First-principles data

Crystal & Symmetry & Case & Theory & Remark & Formation energy [eV] \\
\hline
Sr2BN2F & Pnma & neutral B vacancy, B-rich & r²SCAN & - & 4.6 \\
B₅P₂As₂Sb & No. 160 & neutral vacant As site (site 1 of 2), 30-atom cell, from the pure elements & PBEsol & - & 5.8 \\
B20 PdAl & - & neutral vacant Al site, Al-rich & r²SCAN & - & 2.8 \\
NiGaAlO4 & P4122 & neutral O vacancy, O-rich & r²SCAN & - & 5.0 \\
Mg₃IrO₆ & No. 148 & neutral vacant O site, O-rich & r²SCAN & - & 2.8 \\
Zr₄NbN₅ & No. 166 & neutral vacant Zr site (site 1 of 2), 30-atom cell, from the pure elements & r2SCAN+SOC & doubtful: it includes the strain energy of another functional's geometry & 2.5 \\
MgHfPt₁₄ & No. 123 & neutral vacant Pt site (site 4 of 5), 32-atom cell, from the pure elements & optB88-vdW & doubtful: it includes the strain energy of another functional's geometry & 1.1 \\
Hf2FeIr & P4/mmm & neutral Fe-on-Ir antisite, 32-atom cell, from the pure elements & LDA & doubtful: it includes the strain energy of another functional's geometry & 1.3 \\